Calculated properties

* olivine FeO4P: r²SCAN+rVV10 unit cell volume 269.3 Å³, number of formula units Z 4, volume per atom 11.22 Å³
* GeSiTi2 (space group No. 47): DFT (PBEsol) unit cell volume (4 atoms) 59.45 Å³
* In2SeS (space group Pm): PET-OMat-S+D3(BJ) (machine-learned potential) unit cell volume 447.2 Å³, number of atoms in the cell 16, volume per atom 27.95 Å³
* Au3RhSb2 (space group No. 11): r²SCAN+rVV10 unit cell volume (Z = 2) 242.9 Å³
* Hg2Te5Zn3 (space group No. 160): PET-MAD-S 1.6 (machine-learned potential) unit cell volume (hexagonal axes) 936.2 Å³, number of atoms in the cell 30
* Ni7GeAs2 (space group I4/mmm): DFT (r2SCAN) unit cell volume (Z = 2) 246.2 Å³, volume per atom 12.31 Å³
* Si8Ti2VZr (space group No. 38): DFT (PBEsol) unit cell volume (24 atoms) 341.6 Å³, volume per atom 14.23 Å³
* Gd2LaPt2 (space group No. 148): DFT (r2SCAN) unit cell volume (hexagonal axes) 1157 Å³, number of formula units Z 9, volume per atom 25.72 Å³
* PbGe2SSe2 (space group P3m1): DFT (PBEsol) unit cell volume (12 atoms) 274.5 Å³, volume per atom 22.88 Å³
* InGaO3 (space group P61): PET-MAD-S 1.6 (machine-learned potential) unit cell volume (30 atoms) 469.4 Å³
* Sc8Te3Se9 (space group C2): hybrid DFT (HSE06) unit cell volume 1026 Å³, number of formula units Z 2
* Hf6AlGaN (space group F-43m): PET-OMat-S (machine-learned potential) unit cell volume (36 atoms) 668.3 Å³, volume per atom 18.56 Å³
* HfSi2Ta3 (space group No. 42): DFT (r2SCAN) unit cell volume 396.7 Å³, number of atoms in the cell 24
* BeCaO2 (space group No. 122): DFT (PBEsol) unit cell volume 161.0 Å³, number of formula units Z 4
* Ti4RuPtSi4 (space group C2/m): hybrid DFT (HSE06) unit cell volume (Z = 2) 293.3 Å³
* Hf2OsSi (space group No. 225): DFT (r2SCAN) unit cell volume (Z = 4) 277.6 Å³
* AlMn (space group No. 221): DFT (r2SCAN) unit cell volume 27.70 Å³, number of atoms in the cell 2
* InGeGaTe3 (space group C2): MACE-MPA-0 (machine-learned potential) unit cell volume 337.9 Å³, number of formula units Z 2
* Sr5Si3 (space group I4/mcm): DFT (PBE) unit cell volume (32 atoms) 1034 Å³
* AgTaTe3 (space group No. 63): PET-OMat-S (machine-learned potential) unit cell volume (Z = 4) 529.7 Å³, volume per atom 26.49 Å³
* GaIn3N4 (space group No. 186): HSE06+D3 unit cell volume 223.8 Å³, number of formula units Z 2, volume per atom 13.99 Å³
* CuHgIS (space group No. 33): hybrid DFT (HSE06) unit cell volume 432.7 Å³, number of atoms in the cell 16
* B2 AuY: LAK unit cell volume 48.38 Å³, number of atoms in the cell 2
* AuCu4 (space group I4/mmm): PET-OMat-S (machine-learned potential) unit cell volume (Z = 2) 131.0 Å³, volume per atom 13.10 Å³
* Ba6CdIn3Na2 (space group No. 71): DFT (PBEsol) unit cell volume (Z = 2) 915.2 Å³, volume per atom 38.14 Å³
* AlCuTi2 (space group No. 99): PET-OMat-S (machine-learned potential) unit cell volume (4 atoms) 61.37 Å³, volume per atom 15.34 Å³
* Li2Na2S3SeZr (space group No. 1): PET-OMat-S (machine-learned potential) unit cell volume 245.1 Å³, number of atoms in the cell 9, volume per atom 27.23 Å³
* CaClMoSe2 (space group No. 119): PET-OMat-S (machine-learned potential) unit cell volume (10 atoms) 273.7 Å³
* HfN6Y4Zr (space group No. 12): r²SCAN+SOC unit cell volume (24 atoms) 324.1 Å³
* InNa5S2Se2 (space group No. 4): MACE-MPA-0 (machine-learned potential) unit cell volume 515.2 Å³, number of formula units Z 2, volume per atom 25.76 Å³
* ZrTiO4 (space group P-4m2): DFT (PBE) unit cell volume 64.91 Å³, number of atoms in the cell 6
* CsSe6Sn2Tl (space group No. 1): HSEsol unit cell volume 322.9 Å³, number of atoms in the cell 10